- SrBiO3 (R-3): r2SCAN elastic constant (C11) 174 GPa, elastic constant (C12) 103 GPa, elastic constant (C13) 58.5 GPa, elastic constant (C33) 104 GPa, elastic constant (C44) 37.7 GPa, elastic constant (C14) 1.2 GPa
- Sr2Zn3Ga4Al (P-4m2): r2SCAN elastic constant (C11) 116 GPa, elastic constant (C12) 10.1 GPa, elastic constant (C13) 46.6 GPa, elastic constant (C33) 105 GPa, elastic constant (C44) 46.6 GPa, elastic constant (C66) 36.8 GPa
- Cd₂ZnSe₂S (Cmc2₁): r²SCAN+rVV10 and r²SCAN elastic constant (C11) 89.4 GPa, elastic constant (C12) 52.8 GPa, elastic constant (C13) 43.5 GPa, elastic constant (C22) 88.4 GPa, elastic constant (C23) 43.2 GPa, elastic constant (C33) 98.9 GPa
- Sc₃Cu₂Ag₃ (P6̄2m): r2SCAN elastic constant (C11) 155 GPa, elastic constant (C12) 69.6 GPa, elastic constant (C13) 70.6 GPa, elastic constant (C33) 107 GPa, elastic constant (C44) 37.3 GPa